Ti3GeSi5 [C2, No. 5], (201) surface plane; r2SCAN (remark: on (201), next to Si and Ti, at a higher saddle than the lowest, with the bond at 1.85 Å); r2SCAN transition-state energy for N2 dissociation: 0.11 eV
Pd(SO4)2 [C2/m, No. 12]; r2SCAN+rVV10; shear modulus G: 11.9 GPa; Young's modulus: 30.4 GPa; Poisson's ratio: 0.27; mass density: 3.54 g/cc; inverse volume compressibility: 16.4 GPa; AU: 7.1
K2InNpBr6 [P2_1/c, No. 14]; r2SCAN+U; Vzz at the K nucleus: 0.91 ×10²¹ V/m²; EFG asymmetry parameter η at the K site: 0.97; size of the K NMR quadrupolar coupling CQ: 1.33 MHz; maximum potassium nuclear quadrupole resonance (NQR) frequency: 0.762 MHz; Vzz at the In nucleus: -1.12 ×10²¹ V/m²; EFG asymmetry parameter η at the In site: 0.64
C13H11NSSe [P-1, No. 2]; r2SCAN with spin–orbit coupling; SOC-induced valence-band spin splitting: 0.00 meV; α (VB spin splitting): 0.00 eV Å; SOC-induced conduction-band spin splitting: 0.00 meV; spin-splitting coefficient α for conduction electrons: 0.00 eV Å
Mg2Pt3Zn [P-3m1, No. 164]; r2SCAN; L* value: 82; a* (CIELAB colour): 2; CIELAB b*: 6; metric chroma C*ab: 6
CeCoOs [Imma, No. 74]; r2SCAN; ΔEf: -0.17 eV per atom
wurtzite beryllium monosulfide [P6_3mc, No. 186]; SCAN+rVV10; average volume per atom: 14.3 Å³ per atom
ZnCrTi(PO4)3 [R3c]; r2SCAN+U; average volume per atom: 11.9 Å³ per atom